{"compound": "LuCoSi", "space_group": "No. 62", "method": "r²SCAN", "bulk modulus [GPa]": 121}
{"compound": "pyrite-type zinc disulfide", "method": "r²SCAN", "bulk modulus [GPa]": 81}
{"compound": "SrPbO2", "space_group": "No. 11", "method": "r²SCAN", "bulk modulus [GPa]": 22}
{"compound": "ReAlPb", "space_group": "No. 107", "method": "SOGGA", "bulk modulus [GPa]": 150}
{"compound": "LiMgAl4V6O16", "space_group": "No. 160", "method": "r²SCAN", "bulk modulus [GPa]": 195}
{"compound": "YScV2O8", "space_group": "No. 119", "method": "r²SCAN", "bulk modulus [GPa]": 149}
{"compound": "LiNbO3-type nickel titanate", "method": "r2SCAN+U", "bulk modulus [GPa]": 198}
{"compound": "Hf6InSn", "space_group": "Pm-3", "method": "r²SCAN", "bulk modulus [GPa]": 114}
{"compound": "HgIn2Se4 (mercury indium selenide)", "space_group": "No. 82", "method": "r2SCAN+rVV10", "bulk modulus [GPa]": 34}
{"compound": "Cu3PtCd8", "space_group": "No. 221", "method": "HSE", "bulk modulus [GPa]": 62}
{"compound": "brezinaite (Cr3S4)", "space_group": "No. 12", "method": "r²SCAN", "bulk modulus [GPa]": 76}
{"compound": "schreibersite (Fe2NiP)", "method": "r²SCAN", "bulk modulus [GPa]": 180}
{"compound": "Sr3AlN3", "space_group": "P63/m", "method": "r²SCAN", "bulk modulus [GPa]": 63}
{"compound": "NiRhSn2", "space_group": "Pnnm", "method": "r²SCAN", "bulk modulus [GPa]": 136}
{"compound": "LiGeBO4", "space_group": "No. 82", "method": "r²SCAN", "bulk modulus [GPa]": 98}
{"compound": "Sc3MgHf2", "space_group": "No. 123", "method": "r²SCAN", "bulk modulus [GPa]": 64}
{"compound": "WPt6Zn", "space_group": "No. 123", "method": "r²SCAN", "bulk modulus [GPa]": 259}
{"compound": "Pt3RuNi4", "space_group": "Pmm2", "method": "r²SCAN", "remark": "doubtful", "bulk modulus [GPa]": 228}
{"compound": "orthorhombic perovskite strontium hafnate", "space_group": "No. 62", "method": "r²SCAN", "bulk modulus [GPa]": 167}
{"compound": "GaVO4 (gallium vanadate)", "space_group": "No. 12", "method": "r²SCAN", "bulk modulus [GPa]": 161}
{"compound": "La4PdAg", "space_group": "No. 124", "method": "r²SCAN", "bulk modulus [GPa]": 43}
{"compound": "SrLa2Cu6", "space_group": "No. 191", "method": "r²SCAN", "bulk modulus [GPa]": 64}
{"compound": "Lu4Al2O9 (LuAM)", "space_group": "No. 14", "method": "r²SCAN", "bulk modulus [GPa]": 151}
{"compound": "ordered Sn0.5Ge0.25Si0.25", "space_group": "No. 122", "method": "r2SCAN+rVV10", "bulk modulus [GPa]": 61}